1. BaAg5Al2 [Immm, #71]: r²SCAN abs(C_Q) for Al 7.05 MHz, highest ν_NQR(Al) 1.95 MHz
2. K3NaNp3Se8 [R-3m, #166]: r2SCAN+rVV10 abs(C_Q) for Na 0.709 MHz, highest ν_NQR(Na) 0.355 MHz
3. Fr5CuO2Se [P4/mmm, #123]: r2SCAN+rVV10 abs(C_Q) for O 3.52 MHz, highest ν_NQR(O) 1.06 MHz, V_zz(Se) -1.03 ×10²¹ V/m², asymmetry parameter η of the Se EFG tensor 0.00
4. SrGa3(BO3)4 [R32]: r²SCAN abs(C_Q) for Ga 13.9 MHz, highest ν_NQR(Ga) 6.97 MHz
5. PuZrAs2 [R-3m, #166]: r²SCAN abs(C_Q) for As 4.18 MHz, highest ν_NQR(As) 2.09 MHz
6. C20H18I2N2O6Pd [P-1, #2]: r2SCAN+rVV10 abs(C_Q) for I 1181 MHz, highest ν_NQR(I) 353 MHz
7. TiV2Ir [P42/mmc]: r²SCAN abs(C_Q) for V 2.00 MHz, highest ν_NQR(V) 0.425 MHz
8. Zr2TaGe2 [P4/mbm, #127]: r²SCAN abs(C_Q) for Ta 43.3 MHz, highest ν_NQR(Ta) 9.29 MHz, V_zz(Ge) 7.25 ×10²¹ V/m², asymmetry parameter η of the Ge EFG tensor 0.16, abs(C_Q) for Ge 34.4 MHz, highest ν_NQR(Ge) 5.72 MHz
9. Rb2CaCd2S4 [C2/m, #12]: r2SCAN+rVV10 abs(C_Q) for Ca 3.96 MHz, highest ν_NQR(Ca) 0.843 MHz, V_zz(Cd) -7.69 ×10²¹ V/m², asymmetry parameter η of the Cd EFG tensor 0.71
10. InAl2SnS6 [C2/c]: r²SCAN abs(C_Q) for Al 1.91 MHz, highest ν_NQR(Al) 0.513 MHz, V_zz(Sn) -2.87 ×10²¹ V/m², asymmetry parameter η of the Sn EFG tensor 0.42
11. Na2SrP4O12 [P4/nbm, #125]: r²SCAN abs(C_Q) for Sr 14.4 MHz, highest ν_NQR(Sr) 2.39 MHz, V_zz(P) -8.18 ×10²¹ V/m², asymmetry parameter η of the P EFG tensor 0.60